At the PET-OMat-S (machine-learned potential) level, Hf₄N₃ (hafnium nitride) in I4/mmm shows a conventional cell volume (Z = 2) of 185.8 Å³.

At the PET-OMat-S (machine-learned potential) level, Hg₂PbGeP₄ in I4̄ shows a unit-cell volume (Z = 2) of 408.8 Å³.

According to DFT-LDA, SnPt2S2Se4 in Cm (remark: doubtful: it relaxed to a cell whose proportions differ from the given one's by over 8%) has a unit cell volume of 366.8 Å³ and a number of formula units Z of 2.

According to PET-OMAD-S (machine-learned potential), As₄Te₃ in R3̄m has a unit cell volume (hexagonal axes, 21 atoms) of 522.3 Å³.

According to SevenNet-l3i5 (machine-learned potential), intermetallic Li₂ScTa in Pmm2 has a unit cell volume (4 atoms) of 75.92 Å³.

At the r²SCAN+SOC level, intermetallic WRuAg₂ in Amm2 shows a unit cell volume (Z = 4) of 258.5 Å³.

At the GGA-PBEsol level, Cs₆Y₂ScAs₃Se₃ in P6̄2m shows a unit cell volume of 619.4 Å³ and a number of formula units Z of 1.

At the MACE-MPA-0 (machine-learned potential) level, CsTmO₂ (cesium thulium oxide) in R3̄m shows a unit-cell volume (hexagonal axes) of 219.7 Å³ and a number of formula units Z of 3.

According to DFT-LDA, ZrSnS₄ (zirconium tin sulfide) in P3m1 has a conventional cell volume (12 atoms) of 257.2 Å³.

According to HSE06+D3, Cu₃AsO₄ in I4̄2m has a cell volume V (16 atoms) of 189.3 Å³.

At the MACE-MPA-0 (machine-learned potential) level, Cs₂KRbCa₄Sb₄ in I4mm shows a conventional cell volume of 985.6 Å³ and a number of formula units Z of 2.

According to r²SCAN+U, KSrCoF₆ (potassium strontium cobalt fluoride) in C2/m has a volume of the unit cell (Z = 4) of 492.5 Å³.